r²SCAN+D3(BJ)+SOC run on AlLu4Mg3 (P4/mmm) finished: density of states within about 0.2 eV of the Fermi level = 0.707 states/eV per atom
MS-B86bl run on Mo3Ru5 (P4/mmm) (remark: doubtful) finished: density of states within about 0.2 eV of the Fermi level = 0.919 states/eV per atom
MS1 run on Fe2LaC2 (I4/mmm), (001) in-plane biaxial strain of +4.5% finished: density of states within about 0.2 eV of the Fermi level = 0.453 states/eV per atom, energy relative to the unstrained cell = 35.99 meV/atom, mean in-plane stress, positive in tension = 12.10 GPa
HSE06 run on MgAu3 (I4/mmm) finished: density of states within about 0.2 eV of the Fermi level = 0.246 states/eV per atom, mean Fermi velocity = 13.98 10⁵ m/s
HSE06 run on SnTaZrSe6 (P3m1) finished: density of states within about 0.2 eV of the Fermi level = 0.251 states/eV per atom
r2SCAN run on Sn4CuNiCa2 (Amm2), (010) slab, slab thickness = 6.5 Å finished: density of states within about 0.2 eV of the Fermi level = 0.527 states/eV per atom
optB86b-vdW run on Cu3NiY4 (P4/mmm) finished: density of states within about 0.2 eV of the Fermi level = 0.700 states/eV per atom
r²SCAN+SOC run on VNb2TiN4 (Pmm2) finished: density of states within about 0.2 eV of the Fermi level = 0.422 states/eV per atom
r²SCAN+rVV10 run on Ga2Ru4MnMg (P4/mmm), pressurized to 2.5 GPa finished: density of states within about 0.2 eV of the Fermi level = 0.694 states/eV per atom, spin polarisation near the Fermi level = 30.42 %, largest spin moment on one atom = 3.070 μB
HSE06 run on Hf2Ni4ZnGa, (10-10) film, about 10 Å thick, with Pt for the outermost Ni (remark: doubtful) finished: density of states within about 0.2 eV of the Fermi level = 0.321 states/eV per atom
PBEsol run on CrB-type scandium monosilicide, (100) slab, slab thickness = 7.9 Å finished: density of states within about 0.2 eV of the Fermi level = 0.962 states/eV per atom
HSE06 run on ordered Mg0.5Zn0.5Cu (Cmmm), using the MgPd2Zn cell parameters finished: density of states within about 0.2 eV of the Fermi level = 0.221 states/eV per atom, mean Fermi velocity = 13.78 10⁵ m/s
PBEsol run on PdV5 (P4/mmm) finished: density of states within about 0.2 eV of the Fermi level = 1.077 states/eV per atom, shear modulus (Hill average) = 41.42 GPa, Young's modulus (Hill average) = 116.3 GPa, elastic constant C11 = 292.1 GPa, elastic constant C12 = 167.9 GPa, elastic constant C13 = 152.1 GPa
r2SCAN run on cubic GaMn3 (Fm-3m), (111) in-plane biaxial strain of +3% finished: density of states within about 0.2 eV of the Fermi level = 0.559 states/eV per atom, mean Fermi velocity = 4.249 10⁵ m/s, spin polarisation near the Fermi level = -6.32 %, largest spin moment on one atom = 3.770 μB [lab value: unstrained GaMn3 (D0_22, I4/mmm): ordered moment 3.29 μB (for Mn, 2b site, total magnitude, tilted 21 deg from c-axis, neutron diffraction)]
HSE06 run on Rh2PtCu2Al3 (Cmm2) (remark: doubtful: the k-mesh, or the interpolation on it, may be too coarse) finished: density of states within about 0.2 eV of the Fermi level = 0.274 states/eV per atom
AM05 run on Ir3Co2Ti3 (P-62m) finished: density of states within about 0.2 eV of the Fermi level = 0.950 states/eV per atom